DFT-r2SCAN gives InPtMgCa in Amm2, no. 38 an average volume of calcium atoms by Bader partitioning of 14.7 Å3, an average volume of magnesium atoms by Bader partitioning of 8.3 Å3, an average volume of platinum atoms by Bader partitioning of 36.3 Å3 and an average volume of indium atoms by Bader partitioning of 30.5 Å3.
r²SCAN+rVV10 with HSE06 band edges predicts that the yttrium dititanate (110)/cubic cadmium sulfide (110) heterojunction has a valence band offset ΔE_v (positive if lower in CdS) of -1.15 eV and a conduction band offset ΔE_c (positive if lower in CdS) of 1.24 eV.
DFT-PBEsol predicts that HgBaKAs in F-43m, no. 216 has a calculated minimum direct band gap of 1.003 eV.
DFT-HSE06 predicts that InFe6Sb in P4/mmm, no. 123 ((001) biaxial strain, ε_∥ = +3.6%, ε_⊥ = 0) has a net magnetization of 2.24 μ_B/atom.
DFT-r2SCAN predicts that alpha-RuP4 (at 600 kelvin) has a phonon frequency at 50% of cumulative κ_lat (grain size 100 nm) of 121 cm-1 and a phonon frequency at 90% of cumulative κ_lat (grain size 100 nm) of 245 cm-1.
DFT-r2SCAN gives Sc2Mg3Ni2 in Cmmm (remark: metallic, and in good metals electrons carry most of the heat) a Pugh's ratio B/G of 2.13, a longitudinal sound velocity of 5.27 km/s, a transverse sound velocity of 2.83 km/s, a mean acoustic wave velocity of 3.16 km/s, a Debye temperature of 352 K and a κ_L,min of 0.85 W m-1 K-1.
r²SCAN+rVV10 with HSE06 band edges predicts that a silicon-for-gallium substitution in Ga2GeTe in I-42d, no. 122 has a (-1/+1) transition level above the valence band of 1.03 eV and a (-1/+1) transition level below the conduction band of 0.10 eV.
r²SCAN+rVV10 predicts that NpY3Na3Se8 in R-3m, no. 166 has an E_hull of 25 meV atom⁻¹, a cohesive energy of 4.76 eV/atom, a density ρ of 4.97 g/cm^3 and a formation energy E_f calculated with spin–orbit coupling (SOC) of -1.897 eV/atom.